Computed values

- SnCo (Pm-3m, No. 221): r2SCAN meta-GGA (remark: another spin order may be lower) net moment per formula unit 0.96 μB
- HfCrAu6 (P4/mmm): r2SCAN-L (remark: not the ground state) net moment per formula unit 4.76 μB
- Cr2NiZn (P4/mmm): HSE03 net moment per formula unit 0.00 μB
- gamma-TiAl (P4/mmm): revTPSS net moment per formula unit 0.00 μB
- Mn2CoSn3 (Cmmm): r2SCAN meta-GGA net moment per formula unit 8.05 μB
- stannite Cu2HgSiTe4 (I-42m): r2SCAN+rVV10 net moment per formula unit 0.00 μB
- Nb4Co3Ir5 (P2/m): DFT (PBEsol) (remark: doubtful; another spin order may be lower) net moment per formula unit 2.29 μB
- NbRb2SCl5 (Cm, No. 8): r2SCANh net moment per formula unit 0.00 μB